Calculated properties

- ReBaN₃ (#15): r2SCAN meta-GGA nearest neighbours (Re–N) 1.73 Å, nearest neighbours (Ba–N) 2.69 Å